crystal  symmetry  theory  unit cell volume [Å³]  number of formula units Z
intermetallic MgPtCuIn  F4̄3m, No. 216  GGA-PBEsol  256.5  4